DFT results

crystal & symmetry & method & result \\
\hline
SnSiO4 & I41/a, tetragonal & r2SCAN meta-GGA & cell volume V 234.3 Å³; number of formula units Z 4 \\
ZrW3O8 & P1, triclinic & DFT (PBEsol) & cell volume V 125.9 Å³; number of formula units Z 1; volume per atom 10.49 Å³ \\
TiGe3O8 & C222 & DFT-LDA & cell volume V 250.8 Å³; number of atoms in the cell 24 \\
ReAl & Pm-3m & DFT (PBEsol) & cell volume V (2 atoms) 28.03 Å³ \\
MnPt2Cd & P4/mmm & PET-OMat-S (machine-learned potential) & cell volume V 65.00 Å³; number of atoms in the cell 4 \\
MgZn5GeO8 & Immm, orthorhombic & DFT (PBEsol) & cell volume V (Z = 2) 305.0 Å³ \\
CsRb3Bi2O5 & Cm, monoclinic & r2SCAN meta-GGA & cell volume V 563.6 Å³; number of formula units Z 2 \\
Rb2GeCl3Br & Fmm2, orthorhombic & PET-OMAD-S (machine-learned potential) & cell volume V (28 atoms) 890.0 Å³; volume per atom 31.78 Å³ \\